First-principles data

With HSE06+D3, we obtain for hexaiodobenzene (C6I6) a unit cell volume of 648.0 Å³ and a number of formula units Z of 2.

Calculations on BaCaBO3F in P-62m, #189 with r²SCAN yield a unit-cell volume (Z = 3) of 308.9 Å³ and a volume per atom of 14.71 Å³.

Calculations on Na2TeF6 in P-31c with PBEsol yield a unit cell volume (18 atoms) of 275.0 Å³.

Calculations on AgZnInSe3 in Cm with PET-OMat-S (machine-learned potential) yield a volume of the conventional unit cell of 325.6 Å³ and a number of formula units Z of 2.

Calculations on Mo2VHf in P2/m, #10 with PET-OMat-S (machine-learned potential) yield a cell volume (4 atoms) of 65.84 Å³.

With r²SCAN, we obtain for PbSeO3 in P41, #76 a cell volume of 323.6 Å³ and a number of atoms in the cell of 20.

Calculations on CoNiSi4 in P4/mmm with PBEsol yield a volume of the unit cell (Z = 1) of 75.83 Å³.

Calculations on NbBi2NaSe6 in C2/m, #12 with PBEsol yield a volume of the unit cell (40 atoms) of 1111 Å³.